Simulation summary

[HSE06 + spin-orbit coupling] monoclinic Ba₅SrS₆ (C2/m), p-type carriers: Seebeck coefficient α for a doping density of 1e+18/cm³ at 600 K = 722 μV/K, Seebeck coefficient α for a doping density of 1e+19/cm³ at 600 K = 524 μV/K, Seebeck coefficient α for a doping density of 1e+20/cm³ at 600 K = 331 μV/K, Seebeck coefficient α for a doping density of 1e+21/cm³ at 600 K = 161 μV/K
[r²SCAN + spin-orbit coupling] monoclinic Ba₂Mg₂Sb₃ (C2/m), electron transport (remark: The undoped crystal's own electrons and holes change the coefficient by 10 μV/K or more up to 10¹⁹ per cm³ at 600 K and up to 10¹⁹ at 900 K, and the second set's often at heavier doping and lower temperature too. Those values, of which some even have their sign reversed, hang on the gap, and on giving electrons and holes the same relaxation time. r2SCAN usually makes a gap too narrow. HSE06 gives these bands a gap of 0.68 eV): Seebeck coefficient α for a doping density of 1e+18/cm³ at 600 K = -198 μV/K, Seebeck coefficient α for a doping density of 1e+19/cm³ at 600 K = -357 μV/K, Seebeck coefficient α for a doping density of 1e+20/cm³ at 600 K = -174 μV/K, Seebeck coefficient α for a doping density of 1e+21/cm³ at 600 K = -34 μV/K
[r²SCAN + spin-orbit coupling] Hf2TiPt4Sb4 (I-42m), electrons (remark: The undoped crystal's own electrons and holes change the coefficient by 10 μV/K or more up to 10¹⁸ per cm³ at 900 K, and the second set's often at heavier doping and lower temperature too. Those values hang on the gap, and on giving electrons and holes the same relaxation time. HSE06 gives these bands a gap of 1.19 eV): Seebeck coefficient α for a doping density of 1e+18/cm³ at 600 K = -558 μV/K, Seebeck coefficient α for a doping density of 1e+19/cm³ at 600 K = -366 μV/K, Seebeck coefficient α for a doping density of 1e+20/cm³ at 600 K = -216 μV/K, Seebeck coefficient α for a doping density of 1e+21/cm³ at 600 K = -138 μV/K
[HSE06 + spin-orbit coupling] stannite copper cadmium germanium sulfide, electron transport: Seebeck coefficient α for a doping density of 1e+18/cm³ at 600 K = -368 μV/K, Seebeck coefficient α for a doping density of 1e+19/cm³ at 600 K = -184 μV/K, Seebeck coefficient α for a doping density of 1e+20/cm³ at 600 K = -64 μV/K